First-principles data

formula & symmetry & theory & birefringence δ & index of refraction \\
\hline
hafnium silicate & P6422 & PBE0, of the electrons alone, at long wavelengths & 0.017 & 1.535 \\
Ba2 O1 Te1 & P4/nmm & HSEsol, of the electrons alone, at long wavelengths & 0.177 & 2.088 \\
lithium thiogallate & Pna21 & r²SCAN, of the electrons alone, at long wavelengths & 0.041 & 2.131 \\
barium cadmium niobate & P-3m1 & r²SCAN, of the electrons alone, at long wavelengths & 0.033 & 2.149 \\